At the HISS+SOC level, W6PtGa (Pm-3) shows a unit cell volume (Z = 1) of 122.5 Å³.
At the OFR2 level, orthorhombic La3Pd4Ag4 (Immm) shows a unit cell volume (22 atoms) of 470.2 Å³.